DFT results

crystal  space group  method  remark  total spin moment [μB per formula unit]
RbPt4Ge4  I4/m  r2SCAN  -  0.00
SmLuO3  Pnma  r2SCAN+rVV10  4f moments left out  0.00
monoclinic In3Te4Br  C2  r2SCAN+rVV10  -  0.00
tetragonal Ti2MnFeRu4  I4/mmm  r2SCAN  another spin order may be lower  7.26